DFT results

formula, space group, method, remark, result
Rb2CuCoBr6, P-1, r2SCAN+U+rVV10 shifted to the HSE06 gap, -, calculated optical absorption onset relative to Eg 0.24 eV; direct absorption onset at α = 10 μm⁻¹ 1.88 eV; α at 589 nm (direct transitions only) 17 per μm; theoretical maximum power conversion efficiency of a 0.5 μm thick solar cell from direct absorption 23.2 %
C15H6BrF4N, P-1, r2SCAN+rVV10 shifted to the HSE06 gap, -, calculated optical absorption onset relative to Eg 0.01 eV; direct absorption onset at α = 10 μm⁻¹ 2.87 eV; α at 589 nm (direct transitions only) 0.00 per μm; theoretical maximum power conversion efficiency of a 0.5 μm thick solar cell from direct absorption 6.1 %
YAlCO, R-3m, r2SCAN shifted to the HSE06 gap, -, calculated optical absorption onset relative to Eg 0.71 eV; direct absorption onset at α = 10 μm⁻¹ 2.41 eV; α at 589 nm (direct transitions only) 4.6 per μm; theoretical maximum power conversion efficiency of a 0.5 μm thick solar cell from direct absorption 13.0 %
Ba2NdWO6, C2/m, r2SCAN+U shifted to the HSE06 gap, 4f levels left out, calculated optical absorption onset relative to Eg 1.63 eV; direct absorption onset at α = 10 μm⁻¹ 2.60 eV; α at 589 nm (direct transitions only) 0.27 per μm; theoretical maximum power conversion efficiency of a 0.5 μm thick solar cell from direct absorption 6.7 %
Cs6US6, R-3, r2SCAN+rVV10 shifted to the HSE06 gap, -, calculated optical absorption onset relative to Eg 0.35 eV; direct absorption onset at α = 10 μm⁻¹ 2.81 eV; α at 589 nm (direct transitions only) 0.00 per μm; theoretical maximum power conversion efficiency of a 0.5 μm thick solar cell from direct absorption 7.5 %
Ra2US6, P42/nmc, r2SCAN+rVV10 shifted to the HSE06 gap, -, calculated optical absorption onset relative to Eg 0.32 eV; direct absorption onset at α = 10 μm⁻¹ 2.76 eV; α at 589 nm (direct transitions only) 0.00 per μm; theoretical maximum power conversion efficiency of a 0.5 μm thick solar cell from direct absorption 14.1 %
Ca2CoIrO6, P-1, r2SCAN+U shifted to the HSE06 gap, -, calculated optical absorption onset relative to Eg 0.09 eV; direct absorption onset at α = 10 μm⁻¹ 1.64 eV; α at 589 nm (direct transitions only) 40 per μm; theoretical maximum power conversion efficiency of a 0.5 μm thick solar cell from direct absorption 29.7 %
2H delafossite AgInO2, -, r2SCAN shifted to the HSE06 gap, -, calculated optical absorption onset relative to Eg 1.85 eV; direct absorption onset at α = 10 μm⁻¹ 4.45 eV; α at 589 nm (direct transitions only) 0.00 per μm; theoretical maximum power conversion efficiency of a 0.5 μm thick solar cell from direct absorption 1.3 %
C18H11N3O2, P1, r2SCAN+rVV10 shifted to the HSE06 gap, -, calculated optical absorption onset relative to Eg 0.00 eV; direct absorption onset at α = 10 μm⁻¹ 2.12 eV; theoretical maximum power conversion efficiency of a 0.5 μm thick solar cell from direct absorption 20.9 %
Tl2InGaBr4, P2/m, r2SCAN+rVV10 shifted to the HSE06 gap, -, calculated optical absorption onset relative to Eg 0.13 eV; direct absorption onset at α = 10 μm⁻¹ 3.12 eV; α at 589 nm (direct transitions only) 1.5 per μm; theoretical maximum power conversion efficiency of a 0.5 μm thick solar cell from direct absorption 20.5 %
CuAu-I ordered In0.5Ga0.5As, -, r2SCAN+rVV10 shifted to the HSE06 gap, -, calculated optical absorption onset relative to Eg 0.11 eV; direct absorption onset at α = 10 μm⁻¹ 2.21 eV; α at 589 nm (direct transitions only) 8.2 per μm; theoretical maximum power conversion efficiency of a 0.5 μm thick solar cell from direct absorption 21.4 %
Rb5AmO4, Pmmn, r2SCAN+rVV10 shifted to the HSE06 gap, -, calculated optical absorption onset relative to Eg 0.28 eV; direct absorption onset at α = 10 μm⁻¹ 3.78 eV; α at 589 nm (direct transitions only) 1.2 per μm; theoretical maximum power conversion efficiency of a 0.5 μm thick solar cell from direct absorption 17.7 %
CsKTcI6, P312, r2SCAN+rVV10 shifted to the HSE06 gap, -, calculated optical absorption onset relative to Eg 0.05 eV; direct absorption onset at α = 10 μm⁻¹ 2.38 eV; α at 589 nm (direct transitions only) 0.00 per μm; theoretical maximum power conversion efficiency of a 0.5 μm thick solar cell from direct absorption 17.0 %
BaSr2CoO5, I4/mcm, r2SCAN+U shifted to the HSE06 gap, -, calculated optical absorption onset relative to Eg 0.07 eV; direct absorption onset at α = 10 μm⁻¹ 1.96 eV; α at 589 nm (direct transitions only) 15 per μm; theoretical maximum power conversion efficiency of a 0.5 μm thick solar cell from direct absorption 24.2 %
Na2TlMnO4, P2/m, r2SCAN+U shifted to the HSE06 gap, -, calculated optical absorption onset relative to Eg 1.08 eV; direct absorption onset at α = 10 μm⁻¹ 3.92 eV; α at 589 nm (direct transitions only) 0.19 per μm; theoretical maximum power conversion efficiency of a 0.5 μm thick solar cell from direct absorption 6.4 %
K2PdCl4F2, I4/mmm, r2SCAN shifted to the HSE06 gap, -, calculated optical absorption onset relative to Eg 0.87 eV; direct absorption onset at α = 10 μm⁻¹ 3.52 eV; α at 589 nm (direct transitions only) 0.00 per μm; theoretical maximum power conversion efficiency of a 0.5 μm thick solar cell from direct absorption 2.3 %
ordered ZnSe0.8S0.2, P3m1, r2SCAN shifted to the HSE06 gap, -, calculated optical absorption onset relative to Eg 0.10 eV; direct absorption onset at α = 10 μm⁻¹ 4.01 eV; α at 589 nm (direct transitions only) 0.00 per μm; theoretical maximum power conversion efficiency of a 0.5 μm thick solar cell from direct absorption 10.8 %
Eu(SeO3)Br, Pnma, r2SCAN shifted to the HSE06 gap, -, calculated optical absorption onset relative to Eg 0.01 eV; direct absorption onset at α = 10 μm⁻¹ 2.28 eV; α at 589 nm (direct transitions only) 0.00 per μm; theoretical maximum power conversion efficiency of a 0.5 μm thick solar cell from direct absorption 17.1 %
Tl3CeBr2Cl6, P2/m, r2SCAN+rVV10 shifted to the HSE06 gap, -, calculated optical absorption onset relative to Eg 0.18 eV; direct absorption onset at α = 10 μm⁻¹ 1.78 eV; α at 589 nm (direct transitions only) 9.4 per μm; theoretical maximum power conversion efficiency of a 0.5 μm thick solar cell from direct absorption 24.7 %
BaZrN2, P4/nmm, r2SCAN shifted to the HSE06 gap, -, calculated optical absorption onset relative to Eg 0.01 eV; direct absorption onset at α = 10 μm⁻¹ 2.97 eV; α at 589 nm (direct transitions only) 2.6 per μm; theoretical maximum power conversion efficiency of a 0.5 μm thick solar cell from direct absorption 20.8 %
Ba4Sb2SiSe11, Cmc2_1, r2SCAN+rVV10 shifted to the HSE06 gap, -, calculated optical absorption onset relative to Eg 0.19 eV; direct absorption onset at α = 10 μm⁻¹ 2.41 eV; α at 589 nm (direct transitions only) 4.3 per μm; theoretical maximum power conversion efficiency of a 0.5 μm thick solar cell from direct absorption 21.9 %
Cs3Sr2USe6, C2/m, r2SCAN+rVV10 shifted to the HSE06 gap, -, calculated optical absorption onset relative to Eg 0.31 eV; direct absorption onset at α = 10 μm⁻¹ 2.87 eV; α at 589 nm (direct transitions only) 0.00 per μm; theoretical maximum power conversion efficiency of a 0.5 μm thick solar cell from direct absorption 8.8 %
FrCmTe2, P6_3/mmc, r2SCAN+rVV10 shifted to the HSE06 gap, -, calculated optical absorption onset relative to Eg 0.15 eV; direct absorption onset at α = 10 μm⁻¹ 2.74 eV; α at 589 nm (direct transitions only) 0.74 per μm; theoretical maximum power conversion efficiency of a 0.5 μm thick solar cell from direct absorption 18.8 %
CoPdF6, R-3, r2SCAN+U shifted to the HSE06 gap, -, calculated optical absorption onset relative to Eg 0.13 eV; direct absorption onset at α = 10 μm⁻¹ 2.33 eV; α at 589 nm (direct transitions only) 0.00 per μm; theoretical maximum power conversion efficiency of a 0.5 μm thick solar cell from direct absorption 15.3 %
BaCeCuSeS2, Cmcm, r2SCAN+rVV10 shifted to the HSE06 gap, -, calculated optical absorption onset relative to Eg 0.81 eV; direct absorption onset at α = 10 μm⁻¹ 4.43 eV; α at 589 nm (direct transitions only) 0.00 per μm; theoretical maximum power conversion efficiency of a 0.5 μm thick solar cell from direct absorption 4.8 %
Na3Y2ScTe6, C2/m, r2SCAN+rVV10 shifted to the HSE06 gap, -, calculated optical absorption onset relative to Eg 0.73 eV; direct absorption onset at α = 10 μm⁻¹ 2.57 eV; α at 589 nm (direct transitions only) 0.00 per μm; theoretical maximum power conversion efficiency of a 0.5 μm thick solar cell from direct absorption 9.2 %
Tl3Tm2ScTe6, C2/m, r2SCAN+rVV10 shifted to the HSE06 gap, 4f levels left out, calculated optical absorption onset relative to Eg 1.22 eV; direct absorption onset at α = 10 μm⁻¹ 2.47 eV; α at 589 nm (direct transitions only) 1.2 per μm; theoretical maximum power conversion efficiency of a 0.5 μm thick solar cell from direct absorption 8.4 %
Li5Cu3O6, P1, r2SCAN shifted to the HSE06 gap, -, calculated optical absorption onset relative to Eg 0.19 eV; direct absorption onset at α = 10 μm⁻¹ 2.02 eV; theoretical maximum power conversion efficiency of a 0.5 μm thick solar cell from direct absorption 19.5 %
Sb2OSe2, Cmc2_1, r2SCAN shifted to the HSE06 gap, -, calculated optical absorption onset relative to Eg 0.29 eV; direct absorption onset at α = 10 μm⁻¹ 1.63 eV; α at 589 nm (direct transitions only) 36 per μm; theoretical maximum power conversion efficiency of a 0.5 μm thick solar cell from direct absorption 21.7 %
CsTl3Se2, C2/m, r2SCAN+rVV10 shifted to the HSE06 gap, -, calculated optical absorption onset relative to Eg 0.62 eV; direct absorption onset at α = 10 μm⁻¹ 2.05 eV; α at 589 nm (direct transitions only) 12 per μm; theoretical maximum power conversion efficiency of a 0.5 μm thick solar cell from direct absorption 15.6 %
(HBr)2(Se2Br2), P1, r2SCAN+rVV10 shifted to the HSE06 gap, -, calculated optical absorption onset relative to Eg 0.03 eV; direct absorption onset at α = 10 μm⁻¹ 2.24 eV; α at 589 nm (direct transitions only) 0.00 per μm; theoretical maximum power conversion efficiency of a 0.5 μm thick solar cell from direct absorption 18.0 %
Ca2CrO3(PO4), Cm, r2SCAN+U shifted to the HSE06 gap, -, calculated optical absorption onset relative to Eg 0.19 eV; direct absorption onset at α = 10 μm⁻¹ 4.33 eV; α at 589 nm (direct transitions only) 0.00 per μm; theoretical maximum power conversion efficiency of a 0.5 μm thick solar cell from direct absorption 4.6 %